compound	space group	case	functional	band gap calculated using HSE06 with 15% Hartree–Fock exchange [eV]
MoNa3O5Sc	C2/m, monoclinic	share: 15	HSE06 with 15% exact exchange	1.10